Computed values

formula, symmetry, theory, result
K₂Pt₂In, "C2/c, no. 15", r2SCAN meta-GGA, volume of the unit cell (Z = 4) 538.4 Å³
InGa₅NSb₅, "Pmm2, no. 25", PET-OMat-S (machine-learned potential), volume of the unit cell 325.9 Å³; number of formula units Z 1
Li2CaHfF8, I-4, r2SCAN meta-GGA, volume of the unit cell (24 atoms) 271.9 Å³; volume per atom 11.33 Å³
RaTl2Po2, R-3m, HSE06+D3, "volume of the unit cell (hexagonal axes, 15 atoms) 591.6 Å³"
LaYSc₂Au₄Si₄, "C2/m, no. 12", r2SCAN meta-GGA, volume of the unit cell 480.6 Å³; number of formula units Z 2
Ba₂Ga₂Se₅, "Pbca, no. 61", r2SCAN meta-GGA, volume of the unit cell 2117 Å³; number of formula units Z 8
Sc2TiBiO6, R3, DFT (PBEsol), "volume of the unit cell (hexagonal axes, 30 atoms) 369.2 Å³"
MgGa₂Se₄, "I4̄2m, no. 121", PET-OMat-S (machine-learned potential), volume of the unit cell (Z = 2) 365.5 Å³
GeNbSe, P4/nmm, r2SCAN meta-GGA, volume of the unit cell 119.3 Å³; number of atoms in the cell 6
ZrTi5C6, C2/m, r2SCAN meta-GGA, volume of the unit cell 255.6 Å³; number of atoms in the cell 24
BeCo₂O₄, "Pnma, no. 62", r²SCAN+U, volume of the unit cell 227.4 Å³; number of formula units Z 4
NaB2F7, C2, r2SCAN meta-GGA, volume of the unit cell (20 atoms) 285.0 Å³
Ga2Te3, R-3m, rVV10, "volume of the unit cell (hexagonal axes, 15 atoms) 421.4 Å³"
monoclinic ZrO₂, -, r2SCAN meta-GGA, volume of the unit cell (12 atoms) 141.7 Å³
In5GaAs2Bi4, C2, r2SCAN meta-GGA, volume of the unit cell 810.0 Å³; number of atoms in the cell 24
MgAs₂, "P2₁/m, no. 11", r2SCAN meta-GGA, volume of the unit cell 131.4 Å³; number of atoms in the cell 6